HfNb2Mo3N6 (P312)
functional: PBEsol
ΔEf: -0.96 eV atom⁻¹

Ca2Sb (001) (I4/mmm, #139), top layer Ca, then Sb
functional: r2SCAN+rVV10
work function: 2.57 eV

Mn2FeAl (Imm2)
functional: r2SCAN+DMFT at 600 K with a fixed double counting
magnetic-ion PDOS normalized to the total DOS at the poorer DMFT gap edge (0 when the gap is absent or determined by a wide band): 0.00 %

Cd2Si2AsP3 (C2), Cd vacancy
functional: DD-RSH-CAM
E(−/2−) - E_VBM: 0.57 eV
E_CBM - E(−/2−): 1.36 eV

As5PY6 (C2/m, #12)
functional: r2SCAN
unscreened Drude plasma energy: 1.75 eV
lowest plasmon energy: 10.85 eV
percentage of solar radiation absorbed by an opaque slab: 63 %
T_vis of a 10 nm film: 40 %
hyperbolic bandwidth: 0.00 eV
avg. Im ε_inter for λ from 800 to 2500 nm: 5.8

Al2NiO4 (Cm, #8)
functional: r2SCAN+U
calculated smallest direct gap: 3.07 eV

Ni(VO)2(PO4)2·4H2O (I4/m, #87)
functional: r2SCAN+U
net magnetic moment μ: 0.15 μB/atom

CuGaS4Sn (I-4, #82)
functional: r2SCAN
strongest infrared line wavenumber: 322 cm⁻¹
IIR of the strongest band: 827 km/mol
total integrated IR intensity: 1783 km/mol
max. polar LO freq.: 375 cm⁻¹